DFT results

monoclinic MnAlF7 in P21/c was studied in r2SCAN+U (remark: the crystal is unstable), where its energy cost of F2 loss equals 1.93 eV per molecule.